Calculated properties

We ran PET-OMAD-S (machine-learned potential) on Na8SeS3 in Pm-3m and found that its average linear thermal expansion coefficient at 300 K is 29.20 ×10⁻⁶ K⁻¹, its mean Gruneisen parameter ⟨γ⟩ (300 K) is 1.466, its heat capacity C_p at 300 K is 295.2 J/(mol K) and its standard entropy at 298.15 K is 406.9 J/(mol K).
When Rh₃CuAl₄ in P4/mmm is calculated with PBEsol+DMFT, the γ is 4.224 mJ/(mol K²).
When MnPt₅Bi in P4/mmm is calculated with r2SCAN meta-GGA, the E_hull is 53 meV atom⁻¹, the cohesive energy E_c is 5.17 eV/atom, the DOS(E_F) is 0.45 per eV per atom, the γ_band is 7.42 mJ/(mol K²), the mass density is 16.76 g cm⁻³ and the SOC-corrected formation energy is -0.266 eV/atom.
When HfCoRuSn in F-43m is calculated with r2SCAN meta-GGA, the E_hull is 69 meV atom⁻¹, the cohesive energy E_c is 5.63 eV/atom, the DOS(E_F) is 0.31 per eV per atom, the γ_band is 2.92 mJ/(mol K²), the mass density is 11.89 g cm⁻³ and the SOC-corrected formation energy is -0.468 eV/atom.
We ran r2SCAN meta-GGA on Cu₂Sn in P4/nmm and found that its E_hull is 39 meV atom⁻¹, its cohesive energy E_c is 3.64 eV/atom, its DOS(E_F) is 0.32 per eV per atom, its γ_band is 2.25 mJ/(mol K²), its mass density is 8.67 g cm⁻³ and its SOC-corrected formation energy is 0.041 eV/atom.
We ran r²SCAN+rVV10 on La₃MnGaSe₇ in P6₃ and found that its heat capacity at 50 K and constant volume is 120 J/(mol K), its heat capacity at 100 K and constant volume is 221 J/(mol K), its heat capacity at 200 K and constant volume is 275 J/(mol K), its heat capacity at 298 K and constant volume is 288 J/(mol K), its heat capacity at 600 K and constant volume is 296 J/(mol K) and its heat capacity at 1000 K and constant volume is 299 J/(mol K).
When Co3N in P6322 (-0.75% biaxial strain in the (11-20) plane) is calculated with PBEsol+DMFT, the γ is 40.68 mJ/(mol K²).
When TaVIr₂ in P4/mmm (P4/mmm-type order, 0% pairs of dissimilar atoms) is calculated with PBEsol+DMFT, the γ is 9.776 mJ/(mol K²).
When CoIn₄ in Im-3m is calculated with r2SCAN meta-GGA, the cohesive energy E_c is 2.86 eV/atom, the DOS(E_F) is 0.48 per eV per atom, the γ_band is 5.60 mJ/(mol K²) and the mass density is 7.50 g cm⁻³.
We ran r²SCAN+rVV10 on In₃Se₂S₂ in C2/m and found that its E_hull is 100 meV atom⁻¹, its cohesive energy E_c is 3.40 eV/atom, its DOS(E_F) is 0.17 per eV per atom, its γ_band is 2.80 mJ/(mol K²) and its mass density is 4.85 g cm⁻³.
When Ba₃Rh₂MoO₉ in P6₃/mmc is calculated with r2SCAN meta-GGA, the heat capacity at 50 K and constant volume is 63 J/(mol K), the heat capacity at 100 K and constant volume is 140 J/(mol K), the heat capacity at 200 K and constant volume is 243 J/(mol K), the heat capacity at 298 K and constant volume is 297 J/(mol K), the heat capacity at 600 K and constant volume is 351 J/(mol K) and the heat capacity at 1000 K and constant volume is 364 J/(mol K).
When V₄SiSe₄S₄ in F-43m is calculated with r2SCAN meta-GGA, the S_vib at 50 K is 25 J/(mol K), the S_vib at 100 K is 98 J/(mol K), the S_vib at 200 K is 243 J/(mol K), the S_vib at 298 K is 352 J/(mol K), the S_vib at 600 K is 566 J/(mol K) and the S_vib at 1000 K is 728 J/(mol K).
When Ba₄AgAu₃ in Pm is calculated with r2SCAN meta-GGA, the E_hull is 0.0 meV atom⁻¹, the cohesive energy E_c is 3.32 eV/atom, the DOS(E_F) is 0.64 per eV per atom, the γ_band is 12.08 mJ/(mol K²), the mass density is 7.60 g cm⁻³ and the SOC-corrected formation energy is -0.655 eV/atom.
When K₄(CO₃)₂·3H₂O in C2/c is calculated with r²SCAN+rVV10, the heat capacity at 50 K and constant volume is 84 J/(mol K), the heat capacity at 100 K and constant volume is 181 J/(mol K), the heat capacity at 200 K and constant volume is 258 J/(mol K), the heat capacity at 298 K and constant volume is 307 J/(mol K), the heat capacity at 600 K and constant volume is 395 J/(mol K) and the heat capacity at 1000 K and constant volume is 447 J/(mol K).
We ran r2SCAN meta-GGA on Hf6Ni2N in C2/m and found that its E_hull is 15 meV atom⁻¹, its cohesive energy E_c is 6.50 eV/atom, its DOS(E_F) is 0.69 per eV per atom, its γ_band is 14.58 mJ/(mol K²), its mass density is 12.88 g cm⁻³ and its SOC-corrected formation energy is -0.701 eV/atom.
When Ba₂ZnN₂ in I4/mmm is calculated with r2SCAN meta-GGA, the heat capacity at 50 K and constant volume is 44.0 J/(mol K), the heat capacity at 100 K and constant volume is 77.5 J/(mol K), the heat capacity at 200 K and constant volume is 101.0 J/(mol K), the heat capacity at 298 K and constant volume is 110.5 J/(mol K), the heat capacity at 600 K and constant volume is 120.5 J/(mol K) and the heat capacity at 1000 K and constant volume is 123.0 J/(mol K).
We ran r2SCAN meta-GGA on Ti₂NbMo in C2/m and found that its E_hull is 47 meV atom⁻¹, its cohesive energy E_c is 5.38 eV/atom, its DOS(E_F) is 1.26 per eV per atom, its γ_band is 11.84 mJ/(mol K²) and its mass density is 6.98 g cm⁻³.
We ran r2SCAN meta-GGA on Sr₂Au₆In in P-3m1 and found that its E_hull is 21 meV atom⁻¹, its cohesive energy E_c is 3.55 eV/atom, its DOS(E_F) is 0.32 per eV per atom, its γ_band is 6.75 mJ/(mol K²), its mass density is 11.9 g cm⁻³ and its SOC-corrected formation energy is -0.589 eV/atom.
When YNi₄Sn₂ in I4/mcm is calculated with r2SCAN meta-GGA, the E_hull is 5 meV atom⁻¹, the cohesive energy E_c is 4.56 eV/atom, the DOS(E_F) is 0.59 per eV per atom, the γ_band is 9.73 mJ/(mol K²), the mass density is 8.31 g cm⁻³ and the SOC-corrected formation energy is -0.385 eV/atom.
We ran r2SCAN meta-GGA on W₂Rh₅Ir in Amm2 and found that its E_hull is 0.0 meV atom⁻¹, its cohesive energy E_c is 6.58 eV/atom, its DOS(E_F) is 0.73 per eV per atom, its γ_band is 13.84 mJ/(mol K²), its mass density is 15.81 g cm⁻³ and its SOC-corrected formation energy is -0.295 eV/atom.
We ran r2SCAN meta-GGA on Th3Pt4 in R-3 and found that its E_hull is 9 meV atom⁻¹, its cohesive energy E_c is 7.10 eV/atom, its DOS(E_F) is 0.61 per eV per atom, its γ_band is 10.08 mJ/(mol K²), its mass density is 15.41 g cm⁻³ and its SOC-corrected formation energy is -1.289 eV/atom.
We ran PBEsol+DMFT on VS2 in P42/mnm and found that its γ is 9.279 mJ/(mol K²).
When Sc₂ZrCo₃ in P4/mmm is calculated with PBEsol+DMFT, the γ is 22.320 mJ/(mol K²).
We ran r²SCAN+rVV10 on Y₂AsI₂ in P-3m1 and found that its E_hull is 0.0 meV atom⁻¹, its cohesive energy E_c is 4.66 eV/atom, its DOS(E_F) is 0.29 per eV per atom, its γ_band is 3.40 mJ/(mol K²), its mass density is 5.33 g cm⁻³ and its SOC-corrected formation energy is -1.715 eV/atom.